Simulation summary

TaRuIrCo (Pmmm) was studied in PET-OMat-S (machine-learned potential), where its lowest zone-center optical phonon frequency (negative if imaginary) equals 115.9 cm⁻¹. Within r²SCAN, a sheet of CrS2 (remark: not the ground state) is found to have a lowest zone-center optical phonon frequency (negative if imaginary) of 206.1 cm⁻¹. Within r²SCAN, HfNi5 (Cmmm) (-3% isotropic strain within the (100) plane) is found to have a lowest zone-center optical phonon frequency (negative if imaginary) of 115.1 cm⁻¹. CuAl3P2Se2 (P-4m2) was studied in DFT-LDA, where its lowest zone-center optical phonon frequency (negative if imaginary) equals 62.00 cm⁻¹. Within PET-OMat-S (machine-learned potential), W2Mo3Ni (Pmmm) is found to have a lowest zone-center optical phonon frequency (negative if imaginary) of -85.01 cm⁻¹. Ta5Pt (Cmmm) was studied in r²SCAN, where its lowest zone-center optical phonon frequency (negative if imaginary) equals 83.58 cm⁻¹. NbRuIrCo (Pmmm) was studied in SevenNet-l3i5 (machine-learned potential), where its lowest zone-center optical phonon frequency (negative if imaginary) equals 77.91 cm⁻¹. Within GGA-PBEsol, Zr2VN3 (Immm) is found to have a lowest zone-center optical phonon frequency (negative if imaginary) of 105.2 cm⁻¹. Within r²SCAN, MgGa2SiN4 (I-42m) (under an applied pressure of 9 GPa) is found to have a lowest zone-center optical phonon frequency (negative if imaginary) of 218.2 cm⁻¹, a mean clamped-ion dielectric constant of 4.680, a directionally averaged long-wavelength refractive index of 2.163 and a signed birefringence (n_ε − n_ω) of 0.017. Ba3As2P (P-62m) was studied in PET-OMAD-S+D3(BJ) (machine-learned potential), where its lowest zone-center optical phonon frequency (negative if imaginary) equals 68.69 cm⁻¹, its directionally averaged lattice thermal conductivity κ_L at 300 K equals 2.620 W m-1 K-1, its κ_ph(300 K) perpendicular to the c axis equals 2.652 W m-1 K-1, its c-axis lattice thermal conductivity at 300 K equals 2.557 W m-1 K-1 and its isotopically pure lattice thermal conductivity κ_pure at 300 K, averaged over x, y and z equals 2.625 W m-1 K-1. In2AlN3 (P3m1) (at 10 GPa) was studied in GGA-PBEsol, where its lowest zone-center optical phonon frequency (negative if imaginary) equals 61.43 cm⁻¹, its directionally averaged lattice thermal conductivity κ_L at 300 K equals 65.59 W m-1 K-1, its κ_ph(300 K) perpendicular to the c axis equals 74.71 W m-1 K-1, its c-axis lattice thermal conductivity at 300 K equals 47.35 W m-1 K-1 and its isotopically pure lattice thermal conductivity κ_pure at 300 K, averaged over x, y and z equals 66.00 W m-1 K-1. Within vdW-DF-cx, LaTaO4 (I41/amd) is found to have a lowest zone-center optical phonon frequency (negative if imaginary) of 56.68 cm⁻¹. Within r²SCAN, ZrPtNi4 (F-43m) (under an applied pressure of 5 GPa) is found to have a lowest zone-center optical phonon frequency (negative if imaginary) of 134.1 cm⁻¹. Within HSE, MgNi3Ag2 (P-3m1) (on the lattice of MgPd3Ag2) is found to have a lowest zone-center optical phonon frequency (negative if imaginary) of 68.88 cm⁻¹. willemite-II Si3N4 (+0.5% isotropic strain within the (001) plane) was studied in GGA-PBEsol, where its lowest zone-center optical phonon frequency (negative if imaginary) equals 271.5 cm⁻¹, its mean clamped-ion dielectric constant equals 4.742, its directionally averaged long-wavelength refractive index equals 2.178 and its signed birefringence (n_ε − n_ω) equals -0.004. When unstrained Si3N4 (amorphous) is measured, the electronic permittivity is 3.8 and the refractive index is 2 (transparent range). Within GGA-PBEsol, Pb2AlTaO6 (Fm-3m) (under an applied pressure of 4.5 GPa) is found to have a lowest zone-center optical phonon frequency (negative if imaginary) of 15.75 cm⁻¹. YCu4Zn2 (I4/mmm) (+2.25% isotropic strain within the (001) plane) was studied in HSE, where its lowest zone-center optical phonon frequency (negative if imaginary) equals 88.32 cm⁻¹. KPSSe2 (Immm) was studied in GGA-PBEsol, where its lowest zone-center optical phonon frequency (negative if imaginary) equals -36.09 cm⁻¹. Pd6AuIn2 (C2/m) was studied in PET-OMat-S (machine-learned potential), where its lowest zone-center optical phonon frequency (negative if imaginary) equals 46.95 cm⁻¹. LaFBrI (R3m) was studied in BEEF-vdW, where its lowest zone-center optical phonon frequency (negative if imaginary) equals 68.73 cm⁻¹. ordered Sr0.5Ca0.5Se3 (P-4) was studied in PET-OMat-S (machine-learned potential), where its lowest zone-center optical phonon frequency (negative if imaginary) equals 45.92 cm⁻¹. Within HSE06+D3, 3R-MoS2 (R3m) (+2% uniaxial strain parallel to [1-100]) is found to have a lowest zone-center optical phonon frequency (negative if imaginary) of 297.0 cm⁻¹. Within PET-OMAD-S (machine-learned potential), SrY2Se4 (Fd-3m) is found to have a lowest zone-center optical phonon frequency (negative if imaginary) of 42.28 cm⁻¹. K2CuIrH6 (P-3m1) (+0.5% biaxial strain in the (0001) plane) was studied in MACE-MPA-0+D3(BJ) (machine-learned potential), where its lowest zone-center optical phonon frequency (negative if imaginary) equals -64.38 cm⁻¹. SnPb2CGe2 (I-4m2) (+5.4% shear strain between [001] and [110]) was studied in MACE-MPA-0 (machine-learned potential), where its lowest zone-center optical phonon frequency (negative if imaginary) equals 47.23 cm⁻¹. Within HSE, MgIn2Se4 (I-42m) (+1.6% equibiaxial strain in (110), other strain components zero) is found to have a lowest zone-center optical phonon frequency (negative if imaginary) of 65.55 cm⁻¹. Within HSE, LuScNb2O8 (I-4m2) is found to have a lowest zone-center optical phonon frequency (negative if imaginary) of -29.93 cm⁻¹. WNb4 (C2/m) was studied in r²SCAN, where its lowest zone-center optical phonon frequency (negative if imaginary) equals 108.8 cm⁻¹. Within MACE-MPA-0 (machine-learned potential), LuAgO (P4/nmm) is found to have a lowest zone-center optical phonon frequency (negative if imaginary) of 46.84 cm⁻¹. ordered HgGe0.5Si0.5As2 (I-4) was studied in PET-OMat-S (machine-learned potential), where its lowest zone-center optical phonon frequency (negative if imaginary) equals 24.03 cm⁻¹. Within GGA-PBEsol, ZrTa2C (P63/mmc) is found to have a lowest zone-center optical phonon frequency (negative if imaginary) of -66.34 cm⁻¹. β-KrF2 (P42/mnm) (at 2 GPa) was studied in r2SCAN+rVV10, where its lowest zone-center optical phonon frequency (negative if imaginary) equals 35.98 cm⁻¹.